Calculated properties

Crystal	Space group	Theory	Convex hull distance ΔE_hull [meV atom⁻¹]	Energy of cohesion [eV per atom]	Mass per unit volume [g/cc]	ΔH_f (incl. SOC) [eV per atom]
Ag2 Cl8 Np1 Sr1	P-1, #2	r2SCAN+rVV10	56	3.79	4.21	-1.816
Fe4Te3Se	C2	r2SCAN+rVV10	6	3.91	5.87	-0.163